Simulation summary

r²SCAN run on ScZrIr (No. 62) finished: nearest neighbours (Zr–Ir) = 2.65 Å, nearest neighbours (Sc–Ir) = 2.66 Å
r2SCAN+rVV10 run on C4H16N10O6S (No. 2) finished: nearest neighbours (H–O) = 0.98 Å, nearest neighbours (H–N) = 1.01 Å, nearest neighbours (C–N) = 1.31 Å, nearest neighbours (O–S) = 1.48 Å
r²SCAN run on pyrochlore Hg2Nb2O7 finished: nearest neighbours (Nb–O) = 1.97 Å, nearest neighbours (Hg–O) = 2.27 Å
r²SCAN run on RaBe2As2 (No. 139) finished: nearest neighbours (Be–As) = 2.35 Å, nearest neighbours (Ra–As) = 3.46 Å
r2SCAN+rVV10 run on BaSrPtGa (No. 160) finished: nearest neighbours (Pt–Ga) = 2.56 Å, nearest neighbours (Sr–Ga) = 3.23 Å, nearest neighbours (Ba–Pt) = 3.35 Å
r²SCAN run on Ti20Se19 (No. 1) finished: nearest neighbours (Ti–Se) = 2.52 Å
r²SCAN run on Sc5Ni3 (No. 193) finished: nearest neighbours (Sc–Ni) = 2.72 Å
r²SCAN run on Na3NpTi2S6 (No. 12) finished: nearest neighbours (Ti–S) = 2.53 Å, nearest neighbours (Np–S) = 2.73 Å, nearest neighbours (Na–S) = 2.75 Å
r²SCAN run on spinel Y2ZnS4 finished: nearest neighbours (Zn–S) = 2.40 Å, nearest neighbours (Y–S) = 2.73 Å
r²SCAN run on Sc(H2PO4)3 (No. 161) finished: nearest neighbours (H–O) = 0.98 Å, nearest neighbours (P–O) = 1.49 Å, nearest neighbours (Sc–O) = 2.07 Å
r2SCAN+U run on Fe9Ti3O16 (No. 2) finished: nearest neighbours (Ti–O) = 1.83 Å, nearest neighbours (Fe–O) = 1.88 Å
r2SCAN+rVV10 run on BaSm2Te4 (Pnma) finished: nearest neighbours (Sm–Te) = 3.09 Å, nearest neighbours (Ba–Te) = 3.55 Å
r²SCAN run on Li2GdDyF8 (No. 82) finished: nearest neighbours (Li–F) = 1.89 Å, nearest neighbours (Dy–F) = 2.24 Å, nearest neighbours (Gd–F) = 2.29 Å
r²SCAN run on ZrPd5Zn4 (No. 123) finished: nearest neighbours (Pd–Zn) = 2.62 Å, nearest neighbours (Zr–Pd) = 2.91 Å
r²SCAN run on YMgAl (No. 74) finished: nearest neighbours (Mg–Mg) = 2.85 Å, nearest neighbours (Mg–Al) = 2.89 Å, nearest neighbours (Y–Al) = 3.35 Å
r²SCAN run on ZrCo4Ga3 (No. 166) finished: nearest neighbours (Co–Ga) = 2.45 Å, nearest neighbours (Zr–Co) = 2.59 Å
r²SCAN run on K2Tl2IrO6 (No. 12) finished: nearest neighbours (Ir–O) = 1.98 Å, nearest neighbours (Tl–O) = 2.34 Å, nearest neighbours (K–O) = 2.68 Å
r²SCAN run on Remeika phase Nd3Co4Sn13 (No. 223) finished: nearest neighbours (Co–Sn) = 2.60 Å, nearest neighbours (Sn–Sn) = 3.03 Å, nearest neighbours (Nd–Sn) = 3.31 Å
r²SCAN run on PdSeS (C2/m) finished: nearest neighbours (S–S) = 2.09 Å, nearest neighbours (Pd–S) = 2.37 Å, nearest neighbours (Se–Se) = 2.43 Å
r²SCAN run on CaCdF4 (No. 123) finished: nearest neighbours (Cd–F) = 2.34 Å, nearest neighbours (Ca–F) = 2.35 Å
r²SCAN run on Hf2CoSb (P21/m) finished: nearest neighbours (Hf–Co) = 2.60 Å, nearest neighbours (Co–Sb) = 2.61 Å
r²SCAN run on BaCaPdO3 (No. 12) finished: nearest neighbours (Pd–O) = 2.00 Å, nearest neighbours (Ca–O) = 2.38 Å, nearest neighbours (Ba–O) = 2.52 Å
r²SCAN run on NbFeGa (No. 74) finished: nearest neighbours (Fe–Fe) = 2.44 Å, nearest neighbours (Fe–Ga) = 2.48 Å, nearest neighbours (Nb–Ga) = 2.89 Å
r²SCAN run on Fr2NbTe3O12 (No. 166) finished: nearest neighbours (Te–O) = 1.93 Å, nearest neighbours (Nb–O) = 1.99 Å, nearest neighbours (Fr–O) = 3.20 Å